Simulation summary

Q: What does RPBE give for VGe₂Sb [R3m]?
A: The volume of the conventional unit cell (hexagonal axes) is 251.7 Å³, the number of formula units Z is 3 and the volume per atom is 20.98 Å³.

Q: What does MACE-MPA-0 (machine-learned potential) give for wurtzite indium antimonide [P6₃mc]?
A: The volume of the conventional unit cell (Z = 2) is 144.4 Å³.

Q: What does r2SCAN give for Sc₃CoRu₂Ga₃ [P6̄2m]?
A: The volume of the conventional unit cell (Z = 1) is 144.5 Å³.

Task: estimate the r²SCAN+U result for Cu₃O₂(SeO₄) [Cmcm].
Answer: volume of the conventional unit cell 510.8 Å³ and number of formula units Z 4

Task: estimate the PET-OMAD-S (machine-learned potential) result for Pd₃AuSb₈ [R3̄].
Answer: volume of the conventional unit cell (hexagonal axes) 828.7 Å³ and number of atoms in the cell 36

Q: What does HSE06 give for KSrAs [P6̄m2]?
A: The volume of the conventional unit cell (Z = 1) is 123.7 Å³ and the volume per atom is 41.23 Å³.

Q: What does r2SCAN give for Zn2Ge2As3P [C2]?
A: The volume of the conventional unit cell (16 atoms) is 349.3 Å³.

Q: What does PET-OMat-S (machine-learned potential) give for V₂W₇ [P3̄m1]?
A: The volume of the conventional unit cell (9 atoms) is 140.0 Å³.

Task: estimate the PBE result for LiCoAl₂ [Fm3̄m].
Answer: volume of the conventional unit cell 201.1 Å³ and number of atoms in the cell 16

Task: estimate the rSCAN result for AlInGa₂S₆ [R3].
Answer: volume of the conventional unit cell (hexagonal axes, 30 atoms) 566.1 Å³

Q: What does PBEsol give for InB₃N₂P₂ [Cm]?
A: The volume of the conventional unit cell (32 atoms) is 415.7 Å³.

Q: What does r²SCAN+rVV10 give for Pd₅Zn [Cmmm]?
A: The volume of the conventional unit cell is 173.1 Å³, the number of formula units Z is 2 and the volume per atom is 14.43 Å³.

Task: estimate the PET-MAD-S 1.6 (machine-learned potential) result for paratellurite (tellurium dioxide).
Answer: volume of the conventional unit cell (12 atoms) 179.9 Å³

Task: estimate the HSE06 result for AuIrTe₂ [R3̄m].
Answer: volume of the conventional unit cell (hexagonal axes) 324.8 Å³ and number of atoms in the cell 12

Task: estimate the PET-OMAD-S (machine-learned potential) result for tantalum carbide [P3m1].
Answer: volume of the conventional unit cell 137.6 Å³ and number of formula units Z 5

Q: What does HSE06 give for Tl₃BSe₃ [P6₃/m]?
A: The volume of the conventional unit cell (Z = 2) is 657.7 Å³ and the volume per atom is 46.98 Å³.